With derived from r2SCAN and from the RPA on formation and cohesion (on r2SCAN's orbitals), we obtain for O1 Ti3 Zn1 in Pm-3m a formation energy difference (RPA − DFT) of 0.078 eV per atom.